Calculated properties

formula; symmetry; system; functional; remark; result
β-CdC2O4; -; 300 K; r2SCAN; -; cubic anharmonic force as a percentage of the harmonic force at classical thermal displacements 13
La3CuSnS7; P63, #173; 300 K; r2SCAN; -; "cubic anharmonic force as a percentage of the harmonic force at classical thermal displacements 19; percentage share of four-phonon interactions in the scattering of heat-conducting phonons 8; percent of lattice heat conduction due to interband phonon tunneling 9"
Ca2InRuO6; P21/c, #14; 600 K; r2SCAN; -; "cubic anharmonic force as a percentage of the harmonic force at classical thermal displacements 22; percentage share of four-phonon interactions in the scattering of heat-conducting phonons 15; percent of lattice heat conduction due to interband phonon tunneling 28"
AlB2; P6/mmm, #191; 600 K; r2SCAN; -; "cubic anharmonic force as a percentage of the harmonic force at classical thermal displacements 19; percentage share of four-phonon interactions in the scattering of heat-conducting phonons 12; percent of lattice heat conduction due to interband phonon tunneling 3"
Zn2SiO5; Imm2, #44; 300 K; r2SCAN; -; "cubic anharmonic force as a percentage of the harmonic force at classical thermal displacements 16; percentage share of four-phonon interactions in the scattering of heat-conducting phonons 28; percent of lattice heat conduction due to interband phonon tunneling 8"
BeSnAsP; I212121, #24; 600 K; r2SCAN; -; "cubic anharmonic force as a percentage of the harmonic force at classical thermal displacements 22; percentage share of four-phonon interactions in the scattering of heat-conducting phonons 12; percent of lattice heat conduction due to interband phonon tunneling 1"
BaPdMoO6; P312; at 300 K; r2SCAN; -; "cubic anharmonic force as a percentage of the harmonic force at classical thermal displacements 16; percentage share of four-phonon interactions in the scattering of heat-conducting phonons 8; percent of lattice heat conduction due to interband phonon tunneling 8"
K2MgMo2O8·2H2O; P-1; at 300 K; r2SCAN; -; cubic anharmonic force as a percentage of the harmonic force at classical thermal displacements 17
Rb2TiP2; Ibam, #72; 300 K; r²SCAN+rVV10; -; "cubic anharmonic force as a percentage of the harmonic force at classical thermal displacements 20; percentage share of four-phonon interactions in the scattering of heat-conducting phonons 12; percent of lattice heat conduction due to interband phonon tunneling 8"
AgAuF6; P312, #149; 300 K; r2SCAN; -; "cubic anharmonic force as a percentage of the harmonic force at classical thermal displacements 20; percentage share of four-phonon interactions in the scattering of heat-conducting phonons 30; percent of lattice heat conduction due to interband phonon tunneling 21"
MnZrSe4; C2/m, #12; 300 K; r²SCAN+rVV10; -; "cubic anharmonic force as a percentage of the harmonic force at classical thermal displacements 19; percentage share of four-phonon interactions in the scattering of heat-conducting phonons 9; percent of lattice heat conduction due to interband phonon tunneling 3"
PtSeS; P21/m; at 600 K; r²SCAN+rVV10; -; "cubic anharmonic force as a percentage of the harmonic force at classical thermal displacements 19; percentage share of four-phonon interactions in the scattering of heat-conducting phonons 8; percent of lattice heat conduction due to interband phonon tunneling 0.00"
AuInCr4S8; F-43m, #216; 600 K; r2SCAN; -; "cubic anharmonic force as a percentage of the harmonic force at classical thermal displacements 23; percentage share of four-phonon interactions in the scattering of heat-conducting phonons 21; percent of lattice heat conduction due to interband phonon tunneling 17"
chalcopyrite AgGaTe2; -; 300 K; r²SCAN+rVV10; -; "cubic anharmonic force as a percentage of the harmonic force at classical thermal displacements 23; percentage share of four-phonon interactions in the scattering of heat-conducting phonons 27; percent of lattice heat conduction due to interband phonon tunneling 6"
LuWO4Cl; P-1, #2; 600 K; r2SCAN; -; "cubic anharmonic force as a percentage of the harmonic force at classical thermal displacements 20; percentage share of four-phonon interactions in the scattering of heat-conducting phonons 22; percent of lattice heat conduction due to interband phonon tunneling 25"
ScVO4; P2/c; at 300 K; r2SCAN; -; "cubic anharmonic force as a percentage of the harmonic force at classical thermal displacements 14; percentage share of four-phonon interactions in the scattering of heat-conducting phonons 14; percent of lattice heat conduction due to interband phonon tunneling 23"
CuAlCr4S8; F-43m, #216; 600 K; r2SCAN; -; "cubic anharmonic force as a percentage of the harmonic force at classical thermal displacements 23; percentage share of four-phonon interactions in the scattering of heat-conducting phonons 12; percent of lattice heat conduction due to interband phonon tunneling 4"
SrHg2O2Cl2; P21/c, #14; 300 K; r2SCAN; -; "cubic anharmonic force as a percentage of the harmonic force at classical thermal displacements 19; percentage share of four-phonon interactions in the scattering of heat-conducting phonons 10; percent of lattice heat conduction due to interband phonon tunneling 18"
Ca2Mn(PO4)2·2H2O; P-1, #2; 600 K; r²SCAN+U; -; "cubic anharmonic force as a percentage of the harmonic force at classical thermal displacements 22; percentage share of four-phonon interactions in the scattering of heat-conducting phonons 17; percent of lattice heat conduction due to interband phonon tunneling 38"
KPt2Se3; R-3m; at 600 K; r²SCAN+rVV10; -; "cubic anharmonic force as a percentage of the harmonic force at classical thermal displacements 25; percentage share of four-phonon interactions in the scattering of heat-conducting phonons 18; percent of lattice heat conduction due to interband phonon tunneling 8"
MgVO3; Cmcm; at 600 K; r²SCAN+U; -; "cubic anharmonic force as a percentage of the harmonic force at classical thermal displacements 21; percentage share of four-phonon interactions in the scattering of heat-conducting phonons 34; percent of lattice heat conduction due to interband phonon tunneling 10"
CaSnV2O8; C2/m, #12; 600 K; r2SCAN; -; "cubic anharmonic force as a percentage of the harmonic force at classical thermal displacements 21; percentage share of four-phonon interactions in the scattering of heat-conducting phonons 17; percent of lattice heat conduction due to interband phonon tunneling 19"
åkermanite-type Sr2CoSi2O7; -; 600 K; r²SCAN+U; -; "cubic anharmonic force as a percentage of the harmonic force at classical thermal displacements 20; percentage share of four-phonon interactions in the scattering of heat-conducting phonons 20; percent of lattice heat conduction due to interband phonon tunneling 41"
Rb3Ta(O2)4; I-42m, #121; 300 K; r2SCAN; -; "cubic anharmonic force as a percentage of the harmonic force at classical thermal displacements 20; percentage share of four-phonon interactions in the scattering of heat-conducting phonons 29"
KAlSiS4; I-4, #82; 300 K; r²SCAN+rVV10; -; "cubic anharmonic force as a percentage of the harmonic force at classical thermal displacements 17; percentage share of four-phonon interactions in the scattering of heat-conducting phonons 23; percent of lattice heat conduction due to interband phonon tunneling 17"
Ba2NdRuO6; C2/m, #12; 300 K; r2SCAN; -; "cubic anharmonic force as a percentage of the harmonic force at classical thermal displacements 15; percentage share of four-phonon interactions in the scattering of heat-conducting phonons 19; percent of lattice heat conduction due to interband phonon tunneling 18"
antifluorite Rb2S; -; 300 K; r²SCAN+rVV10; -; "cubic anharmonic force as a percentage of the harmonic force at classical thermal displacements 29; percentage share of four-phonon interactions in the scattering of heat-conducting phonons 18; percent of lattice heat conduction due to interband phonon tunneling 2"
Ba2CuWO6; I4/mmm, #139; 300 K; r2SCAN; -; "cubic anharmonic force as a percentage of the harmonic force at classical thermal displacements 17; percentage share of four-phonon interactions in the scattering of heat-conducting phonons 9; percent of lattice heat conduction due to interband phonon tunneling 6"
CsDyZnSe3; Cmcm, #63; 600 K; r²SCAN+rVV10; -; "cubic anharmonic force as a percentage of the harmonic force at classical thermal displacements 29; percentage share of four-phonon interactions in the scattering of heat-conducting phonons 21; percent of lattice heat conduction due to interband phonon tunneling 14"
BeAl2S4; I-42m; at 300 K; r2SCAN; -; "cubic anharmonic force as a percentage of the harmonic force at classical thermal displacements 15; percentage share of four-phonon interactions in the scattering of heat-conducting phonons 5; percent of lattice heat conduction due to interband phonon tunneling 0.00"
SrZnSbF; P4/nmm, #129; 300 K; r2SCAN; These force constants put the top of the spectrum at 290 cm⁻¹, where frozen waves give 316, so the fit is doubtful; "cubic anharmonic force as a percentage of the harmonic force at classical thermal displacements 25; percentage share of four-phonon interactions in the scattering of heat-conducting phonons 14; percent of lattice heat conduction due to interband phonon tunneling 5"
IrSbS4; C2/m; at 600 K; r²SCAN+rVV10; -; "cubic anharmonic force as a percentage of the harmonic force at classical thermal displacements 19; percentage share of four-phonon interactions in the scattering of heat-conducting phonons 8; percent of lattice heat conduction due to interband phonon tunneling 1"